DFT results

[DD-RSH-CAM] cadmium beryllium sulfide (CdBeS₂) (I4̄2d), V_S: transition level above valence band (+2/0) = 1.90 eV, transition level below conduction band (+2/0) = 2.16 eV
[HSE06] hexagonal barium aluminate (P6₃), F_O, 6c position, (x, y, z) = (-0.0, 0.82, 0.73): transition level above valence band (+1/-1) = 4.94 eV, transition level below conduction band (+1/-1) = 0.86 eV
[HSE06] SiSe2 (I-42d), Br on Se's site: transition level above valence band (+1/0) = 2.05 eV, transition level below conduction band (+1/0) = 1.23 eV, transition level above valence band (0/-1) = 2.18 eV, transition level below conduction band (0/-1) = 1.10 eV
[r2SCAN+rVV10 with HSE06 band edges] molybdenum sulfide selenide (P6̄m2), Se_Mo, position 1a, x/a = 0, y/b = 0, z/c = 0 (remark: further charges may be stable): transition level above valence band (0/-1) = 0.67 eV, transition level below conduction band (0/-1) = 0.31 eV
[HSE06] strontium nitride fluoride (Fd3̄m), Hᵢ: transition level above valence band (+1/-1) = 1.47 eV, transition level below conduction band (+1/-1) = 0.98 eV
[DD-RSH-CAM] Cd3 S2 Se1 (Fdd2), V_S, position 8a, x/a = 0, y/b = 0, z/c = 0.13 (remark: further charges may be stable): transition level above valence band (+2/0) = 1.59 eV, transition level below conduction band (+2/0) = 0.84 eV
[HSE06] hafnium zirconium oxide (HfZr₃O₈) (I4̄2m), Hᵢ: transition level above valence band (+1/-1) = 4.06 eV, transition level below conduction band (+1/-1) = 1.78 eV
[HSE06] strontium orthogermanate (P2₁/c), vanadium on the Ge site: transition level above valence band (+1/0) = 3.55 eV, transition level below conduction band (+1/0) = 1.98 eV, transition level above valence band (0/-1) = 4.54 eV, transition level below conduction band (0/-1) = 0.99 eV
[HSE06] a-O₆₆.₆₇Hf₁₆.₆₇Si₁₆.₆₇, Cl_O, averaged over sites (remark: this method failed its lab check; a learned potential made the glass): transition level above valence band (+1/0) = 4.94 eV, transition level below conduction band (+1/0) = 1.00 eV
[DD-RSH-CAM] titanium tin oxide (TiSnO₃) (P2₁/m), Hᵢ: transition level above valence band (+1/0) = 2.09 eV, transition level below conduction band (+1/0) = 1.62 eV
[r2SCAN+rVV10 with HSE06 band edges] As1 Cd1 In1 S1 (R3m), F_S (remark: further charges may be stable): transition level above valence band (+1/-1) = 0.88 eV, transition level below conduction band (+1/-1) = 0.04 eV
[r2SCAN with HSE06 band edges] antifluorite Mg2Sn (Fm-3m), Sn vacancy (remark: further charges may be stable): transition level above valence band (+2/+1) = 0.17 eV, transition level below conduction band (+2/+1) = 0.03 eV, transition level above valence band (+1/0) = 0.19 eV, transition level below conduction band (+1/0) = 0.01 eV
[DD-RSH-CAM] Cu1 S1 Sc1 Se2 Sr1 (Cmcm), V_Sr (remark: further charges may be stable): transition level above valence band (-1/-2) = 0.40 eV, transition level below conduction band (-1/-2) = 1.62 eV
[PBE0] alpha-quartz SiO2 (P3221), Mg on Si's site next to interstitial K: transition level above valence band (0/-1) = 2.63 eV
[r2SCAN with HSE06 band edges] Cd1 Cl1 S2 Sb1 (Pnma), Fe_Sb (remark: further charges may be stable): transition level above valence band (+2/+1) = 0.19 eV, transition level below conduction band (+2/+1) = 2.21 eV, transition level above valence band (+1/0) = 0.22 eV, transition level below conduction band (+1/0) = 2.19 eV, transition level above valence band (0/-1) = 1.27 eV, transition level below conduction band (0/-1) = 1.14 eV
[DD-RSH-CAM] strontium gallium tantalum oxide (SrGaTaO₅) (C2/c), Ta_Ga (remark: further charges may be stable): transition level above valence band (+2/0) = 5.71 eV, transition level below conduction band (+2/0) = 1.10 eV
[r2SCAN with HSE06 band edges] Cu2 Ga2 S3 Se1 (C2), V_Se: transition level above valence band (+2/0) = 0.21 eV, transition level below conduction band (+2/0) = 1.72 eV, transition level above valence band (0/-1) = 1.52 eV, transition level below conduction band (0/-1) = 0.41 eV, transition level above valence band (-1/-2) = 1.70 eV, transition level below conduction band (-1/-2) = 0.23 eV
[HSE06] dolomite-type barium titanium borate (R3̄), Si_B (remark: further charges may be stable; The perfect crystal gains by a distortion that a defect or a carrier set off in another calculation, so it is probably unstable at 0 K, and these numbers are for the undistorted form): transition level above valence band (+1/0) = 3.49 eV, transition level below conduction band (+1/0) = 0.74 eV
[r2SCAN with HSE06 band edges] bytízite (Cu₃SbSe₃), Sb_Se, 4c position, (x, y, z) = (0.01, 0.25, 0.36): transition level above valence band (0/-1) = 0.10 eV, transition level below conduction band (0/-1) = 1.21 eV
[r2SCAN with HSE06 band edges] pseudocubic Si₃P₄ (P4̄3m), O_P: transition level above valence band (+1/0) = 0.64 eV, transition level below conduction band (+1/0) = 0.38 eV, transition level above valence band (0/-1) = 0.95 eV, transition level below conduction band (0/-1) = 0.07 eV
[HSE06] orthorhombic lanthanum indate, Laᵢ (remark: further charges may be stable): transition level above valence band (+2/+1) = 3.04 eV, transition level below conduction band (+2/+1) = 1.26 eV
[r2SCAN+rVV10 with HSE06 band edges] As1 Mg1 P1 Sn1 (I2₁2₁2₁), Hᵢ: transition level above valence band (+1/-1) = 1.24 eV, transition level below conduction band (+1/-1) = 0.47 eV
[r2SCAN] α-quartz germanium dioxide, Hᵢ-F_O pair: transition level above valence band (+2/0) = 2.51 eV
[r2SCAN] zinc selenide, V_Se (remark: at or just beyond a band edge in HSE06): transition level above valence band (0/-2) = 1.94 eV